Computed values

Ca3TeO6 (P21/c), Li on Ca's site, site 2a at 0 0 0 | r2SCAN with HSE06 band edges (remark: further charges may be stable) | PL FWHM (300 K, electron capture, initial charge 0) 0.74 eV